formula, symmetry, functional, remark, result
trigonal Al3As2GaSb2, "P3m1, No. 156", PET-MAD-S 1.6 (machine-learned potential), -, unit-cell volume 417.4 Å³; number of formula units Z 2
tetragonal CdGaRh8Sc4Zn2, "I4/mmm, No. 139", PET-MAD-S 1.6 (machine-learned potential), -, volume of the conventional unit cell (Z = 2) 483.5 Å³
trigonal Mo4S5Se3, "P3m1, No. 156", PBE+D3(BJ), -, unit cell volume 217.9 Å³; number of formula units Z 1; volume per atom 18.16 Å³
triclinic C4H8N2O2Se, "P-1, No. 2", r²SCAN+D4, -, cell volume (Z = 2) 330.0 Å³
ZrTa2Nb3N6, Cm, PET-MAD-S 1.6 (machine-learned potential), -, unit cell volume 260.6 Å³; number of atoms in the cell 24
orthorhombic TaTiW2, "Imm2, No. 44", optPBE-vdW, -, unit-cell volume (Z = 2) 134.2 Å³
InBF4, Cmcm, r²SCAN+rVV10, -, volume of the conventional unit cell (Z = 4) 360.2 Å³
orthorhombic Al3B8, "Cmmm, No. 65", r2SCAN, -, unit cell volume (22 atoms) 195.4 Å³
trigonal Al2AsN, "P3m1, No. 156", PBE+D3(BJ), doubtful: it relaxed to a cell whose proportions differ from the given one's by over 8%, volume of the unit cell 170.1 Å³; number of formula units Z 3
monoclinic CaO6PbSnSr, "Cm, No. 8", PBE, -, volume of the unit cell (20 atoms) 284.5 Å³; volume per atom 14.22 Å³
Sr2FeTcO6, I4/m, r²SCAN+U, -, unit-cell volume (20 atoms) 242.6 Å³
tetragonal ordered HgSe0.5Te0.5, "P-4m2, No. 115", PET-MAD-S 1.6+D3(BJ) (machine-learned potential), -, unit cell volume 256.0 Å³; number of atoms in the cell 8
rhombohedral arsenic triiodide, "R-3, No. 148", r²SCAN+D3(BJ), -, "unit-cell volume (hexagonal axes, 24 atoms) 925.7 Å³"
triclinic Ga3Hf2, "P-1, No. 2", PET-MAD-S 1.6 (machine-learned potential), -, cell volume (5 atoms) 89.49 Å³; volume per atom 17.90 Å³
hexagonal tungsten disilicide, "P6222, No. 180", r2SCAN, -, volume of the conventional unit cell 240.8 Å³; number of formula units Z 6
PtO2, R-3m, r²SCAN+rVV10, -, "conventional cell volume (hexagonal axes, 9 atoms) 106.9 Å³; volume per atom 11.88 Å³"
tetragonal F3HgPb, "I4/mmm, No. 139", HSE06, -, unit cell volume 355.8 Å³; number of atoms in the cell 20
tetragonal CoTa8, "I4/mmm, No. 139", r²SCAN+rVV10, -, volume of the unit cell (Z = 2) 307.6 Å³
monoclinic CsH4KN2, "Pm, No. 6", PET-OMAD-S (machine-learned potential), -, volume of the unit cell 127.1 Å³; number of formula units Z 1; volume per atom 15.88 Å³
tetragonal Au4Nb, "I4/m, No. 87", r2SCAN, -, unit cell volume 174.0 Å³; number of atoms in the cell 10
Ti3Re2AgCd, Cmmm, revTPSS, -, volume of the unit cell (Z = 4) 445.8 Å³; volume per atom 15.92 Å³
tetragonal As4CsLaRh4, "P4mm, No. 99", r²SCAN+rVV10, -, volume of the conventional unit cell 214.3 Å³; number of atoms in the cell 10
InSn, P-6m2, MS-PBEl, -, unit-cell volume 159.7 Å³; number of formula units Z 3
hexagonal Fe3Pd, "P-6m2, No. 187", EAM (force field), -, unit cell volume 50.77 Å³; number of formula units Z 1; volume per atom 12.69 Å³